Calculated properties

formula  symmetry  system  functional  remark  top optical phonon [cm⁻¹]
Ba6Bi3S2  I4/mmm  -  MACE-MPA-0 (machine-learned potential)  without LO-TO splitting  216
HfSH2  Pmn2_1  -  DFT (PBEsol)  without LO-TO splitting  1463
AuIF6  Immm  -  optB88-vdW  without LO-TO splitting  426
Co3(BO3)2  Pnnm  -  r2SCAN+U  without LO-TO splitting  1282
Si5C  P3m1  -  GFN1-xTB (tight binding)  without LO-TO splitting  635
La3Ga2  I4/mmm  +3% biaxial strain in the (001) plane  DFT (r2SCAN)  without LO-TO splitting  115
Sc2TaAsO8  Cmmm  -  HISS  without LO-TO splitting  876
BaHfSb2O8  C2/m  on the lattice of BaHfAs2O8  r2SCAN+D3(BJ)-ATM  without LO-TO splitting  879
zirconium disilicide  Cmcm  at 9 GPa  hybrid DFT (HSE06)  without LO-TO splitting  482
LaO2  C2/m  -  DFT (r2SCAN)  without LO-TO splitting  870
Li2MnCl4  I-42m  -  DFT (PBEsol)  without LO-TO splitting  345
Fe2Co3PtNi2  Pmm2  -  DFT (PBEsol)  without LO-TO splitting  277
LaBi2O4Br  P4/mmm  +1.6% uniaxial strain along [100], other dimensions held  DFT (PBEsol)  without LO-TO splitting  491
WMoS4  Amm2  -  r2SCAN+rVV10  without LO-TO splitting  458
YNi3Mn2  P6/mmm  -  DFT (PBEsol)  without LO-TO splitting  312
Mo2Ni3Au3  Pmmn  -  MACE-MPA-0 (machine-learned potential)  without LO-TO splitting  226